Calculated properties

r²SCAN gives Rb2TiF6 (rubidium hexafluorotitanate) [P63mc, #186] (remark: signs depend on the cell's orientation) a linear electrooptic coefficient r13 (ionic term) of -0.70 pm/V, a linear electrooptic coefficient r33 (ionic term) of -0.51 pm/V and a linear electrooptic coefficient r51 (ionic term) of 0.05 pm/V.

r²SCAN and r²SCAN+rVV10 gives InAl2As3 [Cc] (remark: signs depend on the cell's orientation) a linear electrooptic coefficient r33 (ionic term) of 0.59 pm/V, a linear electrooptic coefficient r21 (ionic term) of 0.39 pm/V, a linear electrooptic coefficient r62 (ionic term) of 0.46 pm/V, a linear electrooptic coefficient r11 (ionic term) of -0.51 pm/V, a linear electrooptic coefficient r23 (ionic term) of -0.30 pm/V and a linear electrooptic coefficient r42 (ionic term) of -0.33 pm/V.

r²SCAN and r²SCAN+rVV10 predicts that CaB2N2H10 (calcium amidoborane) [C2, #5] (remark: signs depend on the cell's orientation) has a linear electrooptic coefficient r22 (ionic term) of -0.96 pm/V, a linear electrooptic coefficient r61 (ionic term) of -0.51 pm/V, a linear electrooptic coefficient r12 (ionic term) of 0.45 pm/V, a linear electrooptic coefficient r63 (ionic term) of 0.28 pm/V, a linear electrooptic coefficient r41 (ionic term) of 0.14 pm/V and a linear electrooptic coefficient r43 (ionic term) of 0.05 pm/V.